Crystal; Symmetry; Case; Method; Remark; Result
B1 scandium monoselenide; -; -0.75% isotropic strain within the (110) plane; SevenNet-l3i5 (machine-learned potential); -; lowest optical phonon at the zone centre (negative if imaginary) 225.1 cm⁻¹
LiTlInCl₆; P312; -; r²SCAN+rVV10; -; calculated band gap with spin-orbit coupling 0.00 eV
Tl₃Cu₂PdBr₈; P3̄m1; -; r²SCAN+U+rVV10; -; states at the Fermi level 0.25 per eV per atom
Fe₂Sb; P4/nmm; -; r2SCAN; -; states at the Fermi level 0.40 per eV per atom
1L MoSSe (Se side down) supported on Ni(111); -; -; r²SCAN+rVV10 with HSE06 band edges; this method failed a lab check: a barrier's change between two contacts, against spectra; "electron barrier 0.926 eV; hole barrier 1.021 eV"
RbLiSiH₆; P312; -; r2SCAN; -; "quadrupole coupling size (Li) 0.042 MHz; highest NQR line (Li) 0.021 MHz; field gradient Vzz (Si) 0.086 ×10²¹ V/m²; field gradient's asymmetry (Si) 0.00; field gradient Vzz (H) 0.91 ×10²¹ V/m²; field gradient's asymmetry (H) 0.33"
HfSnS₃Te; P3m1; P dopant on a S site (PS) (site 1 of 3), 1-in-12 replacement; rVV10; -; density of states within about 0.4 eV of the Fermi level 0.355 states/eV per atom
Cmc21 Ca3Ti2O7(100) on Fm-3m MgS(100); -; -; r²SCAN+rVV10 with HSE06 band edges; -; "valence offset (film less substrate) -1.98 eV; conduction offset (film less substrate) -1.78 eV"
SiTe₃; Pnma; -; HSE06; -; calculated band gap 0.33 eV
La₂ScRhO₆; P2₁/c; calculated at 300 K; r2SCAN; -; "median free path (heat carriers) 71 nm; median speed (heat carriers) 3.1 km/s; median lifetime (heat carriers) 18 ps"
Ca4AgAl; P4/mmm; -; r2SCAN; -; calculated band gap 0.00 eV
HfZr₂Ti₂N₅(110) surface; I4mm; film thickness 8.9 Å; r2SCAN; -; density of states within about 0.2 eV of the Fermi level 0.411 states/eV per atom
Ge₃SeS₂; P2₁/m; calculated at 300 K; r²SCAN+rVV10; -; "cubic forces at classical thermal displacements percent of harmonic 19; four phonon percent of heat carrying phonons scattering 16; tunnelling percent of conductivity 7"
SrCa₂GeS₄; P3₁; -; DD-r²SCANH with spin-orbit coupling; -; excess of the least direct gap over the band gap by DD-r2SCANH 0.00 eV
Ta₂Nb₂Ru; I4/mmm; -; r2SCAN; -; formation energy -0.25 eV per atom
C₂H₈N₄O₃; P2₁/c; under 1 GPa pressure; r²SCAN+D3(BJ); -; lowest optical phonon at the zone centre (negative if imaginary) 58.22 cm⁻¹
Sc₂WC₃; Pbam; -; r2SCAN; -; volume 12.0 Å³ per atom
Ca5B3O9F; Cm; +4.5% shear strain between [100] and [010]; HSE06; -; "onset of strong absorption (10 per μm) 7.878 eV; reflectance at 589 nm 5.902 %; refractive index at 589 nm 1.642; extinction coefficient at 589 nm 0.000; refractive index at 193 nm 1.854; extinction coefficient at 193 nm 0.001"
Al₂SbAs; P4̄m2; -; r²SCAN+SOC; The undoped crystal's own electrons and holes change the coefficient by 10 μV/K or more up to 10¹⁸ per cm³ at 900 K, and the second set's often at heavier doping and lower temperature too. Those values hang on the gap, and on giving electrons and holes the same relaxation time. r2SCAN usually makes a gap too narrow. HSE06 gives these bands a gap of 1.14 eV; "undoped Seebeck coefficient with scattering by density of states (600 K) -597 μV/K; undoped Seebeck coefficient with scattering by density of states (900 K) -427 μV/K"
As₈Sb₁₈Te₄₇Se₂₇ glass; -; -; r²SCAN+rVV10; "a learned potential made the glass; this method failed its lab check; its conductivities tend to be low"; Allen-Feldman thermal conductivity (600 K) 0.145 W/(m K)
Sc₈As₄S₃(110) surface; C2/m; top layer Sc (out of 4 Sc), then As₂S; r2SCAN; -; work function 2.54 eV
C₇H₅NSSe; P2₁/c; -; r²SCAN+rVV10 shifted to the HSE06 gap; -; "onset of direct absorption at 1 per μm 3.27 eV; calculated onset above band gap 0.03 eV; onset of direct absorption at 10 per μm 3.35 eV; direct absorption at 589 nm 0.00 per μm; efficiency of an ideal solar cell 0.5 μm thick by direct absorption 2.4 %"
MoTeO6; R-3; neutral O vacancy; r²SCAN with the RPA's correction; -; energy of a vacancy of O with the RPA's correction 1.44 eV
Gd₃WO₆(BO₃); P6₃; calculated at 300 K; r2SCAN; -; "cubic forces at classical thermal displacements percent of harmonic 14; four phonon percent of heat carrying phonons scattering 5; tunnelling percent of conductivity 16"
Y₃Pd₂(112̄0) surface; R3̄; -; LDA; -; surface energy 1.23 J/m²
K₂U₂VSe₆; C2/m; -; r²SCAN+rVV10; -; "energy above hull 36 meV/atom; cohesive energy 4.65 eV/atom; density 5.53 g/cm³; formation energy with spin-orbit coupling -1.473 eV/atom"
GeF₂ (germanium difluoride); P2₁2₁2₁; (010) slab, top layer half a plane of Ge, then F, F, F, F, 2 Ge and F; r²SCAN+rVV10; -; outer atoms move out from slab middle (Ge) -0.24 Å
LiLa₄CuO₈; Cmmm; -; r2SCAN; -; "quadrupole coupling size (Cu) 90.5 MHz; highest NQR line (Cu) 45.3 MHz"
KCaPuF₆; P3̄1c; -; r²SCAN+U; -; "mean Bader charge (K) 0.91 e; mean Bader charge (Ca) 1.68 e; mean Bader charge (Pu) 2.30 e; mean Bader charge (F) -0.81 e"
Si₃₅B₃₀C₃₅ glass (at.%, density 2.308 g/cm³); -; -; r²SCAN+rVV10; "a learned potential made the glass; this method failed its lab check; its conductivities tend to be low"; "Allen-Feldman thermal conductivity (100 K) 0.424 W/(m K); Allen-Feldman thermal conductivity (150 K) 0.659 W/(m K); Allen-Feldman thermal conductivity (200 K) 0.827 W/(m K); Allen-Feldman thermal conductivity (250 K) 0.942 W/(m K); Allen-Feldman thermal conductivity (400 K) 1.12 W/(m K); Allen-Feldman thermal conductivity (500 K) 1.18 W/(m K)"
PbSb₂Te₄(101̄4) surface; R3̄m; top layer half a plane of Pb, then Te; r²SCAN+rVV10; -; outer atoms move out from slab middle (Pb) -0.11 Å
Pd2IrO6; Pnnm; -; HSE06; -; sizes of the largest moments within atomic spheres (Ir) 0.47 μB